Formula, Symmetry, Functional, Density of states at the Fermi level with spin-orbit coupling [per eV per atom], Cohesion energy calculated with SO coupling [eV per atom]
Pt₅Si, C2/m, r²SCAN, 0.68, 5.32